Calculated properties

At the PBE level, cubic Sc2IrAg [No. 225] shows a total spin moment of 0.00 μB per formula unit. At the r2SCAN+U+rVV10 level, In2GaCrCl6 [R-3] shows a net magnetic moment of 0.00 μB per formula unit. According to r2SCAN, LiYbSn [P-6m2] has a total magnetic moment per formula unit of 0.08 μB. According to r2SCAN+rVV10, MgZr2N [P63/mmc] has a magnetic moment of 0.00 μB/formula unit.